Calculated properties

Sb2SSeTe (P21/m), +2% biaxial strain in the (010) plane
functional: MACE-MPA-0+D3(BJ) (machine-learned potential)
lowest optical phonon frequency at Γ (imaginary shown as negative): 50.06 cm-1